DFT results

Within r2SCAN, migration of the ruthenium interstitial in zircon-type hafnium silicate (q=+1, unpaired electrons: 1) (remark: If the spin changes on the way, to 3 unpaired electrons, the barrier in r2SCAN could be as low as 1.05 eV; If the spin changes on the way, to 3 unpaired electrons, the barrier in HSE06 could be as low as 1.08 eV) is found to have a migration energy barrier along the [0 0 1] direction of 1.40 eV and a 3D migration energy Em (upper bound) of 3.24 eV.
Sn migration by the interstitial mechanism in Ga2O3 (β-phase, charge +2) was studied in HSE06 (remark: this method missed its lab check), where its diffusion barrier along [0 1 0] equals 1.09 eV.